Simulation summary

Calculations on tetragonal Bi4 La1 Lu3 O4 S8 (I4mm, no. 107) with SevenNet-0+D3(BJ) (machine-learned potential) yield a cell volume V (40 atoms) of 840.0 Å³.

With HSE06, we obtain for Ti4C5 (I4/m) a unit cell volume of 198.4 Å³ and a number of atoms in the cell of 18.

Calculations on rhombohedral Cd1 Sc1 Se2 (R-3m, no. 166) with PET-OMat-S (machine-learned potential) yield a volume of the conventional unit cell (hexagonal axes) of 282.1 Å³, a number of atoms in the cell of 12 and a volume per atom of 23.51 Å³.

Calculations on InGa3AsN3 (Pm) with r2SCAN yield a unit-cell volume (8 atoms) of 118.4 Å³.

Calculations on RbAlF4 (Cmcm) with r2SCAN yield a cell volume (Z = 4) of 355.7 Å³ and a volume per atom of 14.82 Å³.

With PBE, we obtain for Cs2InAlBrCl5 (I4mm) a volume of the conventional unit cell of 660.7 Å³ and a number of formula units Z of 2.

With r2SCAN, we obtain for MgCoAlO4 (Imma) a cell volume V of 263.8 Å³ and a number of formula units Z of 4.

With r2SCAN, we obtain for orthorhombic Ge1 Ir1 Ti1 (Pnma, no. 62) a cell volume of 182.8 Å³, a number of formula units Z of 4 and a volume per atom of 15.23 Å³.

With PET-OMat-S (machine-learned potential), we obtain for tetragonal In1 Mg1 Y1 Zn2 (I-4m2, no. 119) a cell volume V of 212.8 Å³ and a number of atoms in the cell of 10.

With HSE06, we obtain for tetragonal Be2 Cu1 Ga1 S4 (I-42m, no. 121) a cell volume of 263.4 Å³ and a number of formula units Z of 2.

With PET-OMat-S (machine-learned potential), we obtain for monoclinic Ga2 N2 Nb3 Ta3 (Cm, no. 8) a cell volume V (20 atoms) of 295.0 Å³ and a volume per atom of 14.75 Å³.

With HSE06+D3, we obtain for rhombohedral Br6 Na2 Ti1 (R-3, no. 148) a volume of the unit cell (hexagonal axes, 27 atoms) of 731.7 Å³.